Calculated properties

monoclinic Hf2Ti3Ga4 [No. 14]
functional: r2SCAN
average Bader volume per Hf atom: 16.3 Å3
average Bader volume per Ti atom: 11.7 Å3
average Bader volume per Ga atom: 21.9 Å3

hexagonal LaRhPdSn [No. 187]
functional: r2SCAN
average Bader volume per La atom: 21.5 Å3
average Bader volume per Rh atom: 21.7 Å3
average Bader volume per Pd atom: 21.2 Å3
average Bader volume per Sn atom: 22.3 Å3

monoclinic SrCoP2O7 [No. 14]
functional: r2SCAN+U
average Bader volume per Sr atom: 16.7 Å3
average Bader volume per Co atom: 10.5 Å3
average Bader volume per P atom: 2.8 Å3
average Bader volume per O atom: 15.2 Å3

rhombohedral K4Y3BiSe8 [No. 166]
functional: r2SCAN+rVV10
average Bader volume per K atom: 21.3 Å3
average Bader volume per Y atom: 15.4 Å3
average Bader volume per Bi atom: 23.3 Å3
average Bader volume per Se atom: 38.5 Å3

hexagonal Ti2RuAl3 [No. 194]
functional: r2SCAN
average Bader volume per Ti atom: 12.2 Å3
average Bader volume per Ru atom: 32.8 Å3
average Bader volume per Al atom: 11.8 Å3

SrLaGa4 [P6/mmm]
functional: r2SCAN
average Bader volume per Sr atom: 21.1 Å3
average Bader volume per La atom: 23.8 Å3
average Bader volume per Ga atom: 25.9 Å3

hexagonal LaRu [No. 194]
functional: r2SCAN
average Bader volume per La atom: 24.2 Å3
average Bader volume per Ru atom: 26.8 Å3

orthorhombic Rb5NbS4F2 [No. 38]
functional: r2SCAN+rVV10
average Bader volume per Rb atom: 28.4 Å3
average Bader volume per Nb atom: 14.7 Å3
average Bader volume per S atom: 40.3 Å3
average Bader volume per F atom: 19.3 Å3

Ba3Y2O6 [I4/mmm]
functional: r2SCAN
average Bader volume per Ba atom: 25.2 Å3
average Bader volume per Y atom: 13.6 Å3
average Bader volume per O atom: 17.1 Å3

LaCo2Al5 [Immm]
functional: r2SCAN
average Bader volume per La atom: 22.4 Å3
average Bader volume per Co atom: 29.5 Å3
average Bader volume per Al atom: 10.8 Å3

tetragonal NiPtAl [No. 107]
functional: r2SCAN
average Bader volume per Ni atom: 14.0 Å3
average Bader volume per Pt atom: 19.8 Å3
average Bader volume per Al atom: 4.8 Å3

tetragonal FeRh2Zn [No. 123]
functional: r2SCAN
average Bader volume per Fe atom: 10.0 Å3
average Bader volume per Rh atom: 16.3 Å3
average Bader volume per Zn atom: 10.7 Å3

La6NiTe2 [P-62m]
functional: r2SCAN+rVV10
average Bader volume per La atom: 28.7 Å3
average Bader volume per Ni atom: 25.7 Å3
average Bader volume per Te atom: 37.0 Å3

triclinic C30H22Co2N4O10 [No. 2]
functional: r2SCAN+rVV10
average Bader volume per N atom: 12.6 Å3
average Bader volume per H atom: 4.6 Å3
average Bader volume per Co atom: 10.5 Å3
average Bader volume per C atom: 9.1 Å3
average Bader volume per O atom: 16.1 Å3

Ca3ZnAl4O10 [Pca21]
functional: r2SCAN
average Bader volume per Ca atom: 12.4 Å3
average Bader volume per Zn atom: 10.8 Å3
average Bader volume per Al atom: 3.5 Å3
average Bader volume per O atom: 16.7 Å3

tetragonal Rb2MnCl2F4 [No. 139]
functional: r2SCAN+U
average Bader volume per Rb atom: 26.4 Å3
average Bader volume per Mn atom: 6.8 Å3
average Bader volume per Cl atom: 29.0 Å3
average Bader volume per F atom: 15.6 Å3

orthorhombic Sc2Rh3Al [No. 65]
functional: r2SCAN
average Bader volume per Sc atom: 9.6 Å3
average Bader volume per Rh atom: 21.9 Å3
average Bader volume per Al atom: 7.2 Å3

orthorhombic YNi3Zn2 [No. 65]
functional: r2SCAN
average Bader volume per Y atom: 15.0 Å3
average Bader volume per Ni atom: 14.2 Å3
average Bader volume per Zn atom: 14.2 Å3

triclinic Ba8Bi4O17 [No. 1]
functional: r2SCAN
average Bader volume per Ba atom: 24.9 Å3
average Bader volume per Bi atom: 14.7 Å3
average Bader volume per O atom: 16.0 Å3

monoclinic C5H3AgBrNO3S [No. 15]
functional: r2SCAN+rVV10
average Bader volume per Br atom: 31.8 Å3

orthorhombic AgTeO4 [No. 66]
functional: r2SCAN
average Bader volume per Ag atom: 18.2 Å3
average Bader volume per Te atom: 9.0 Å3
average Bader volume per O atom: 15.0 Å3

triclinic PaSe4Br6 [No. 2]
functional: r2SCAN+rVV10
average Bader volume per Pa atom: 19.0 Å3
average Bader volume per Se atom: 30.4 Å3
average Bader volume per Br atom: 37.4 Å3

monoclinic Hf4Ni3Ir [No. 6]
functional: r2SCAN
average Bader volume per Hf atom: 14.1 Å3
average Bader volume per Ni atom: 17.5 Å3
average Bader volume per Ir atom: 24.3 Å3

RuCuSn4 [I4/mcm]
functional: r2SCAN
average Bader volume per Ru atom: 18.8 Å3
average Bader volume per Cu atom: 14.5 Å3
average Bader volume per Sn atom: 21.9 Å3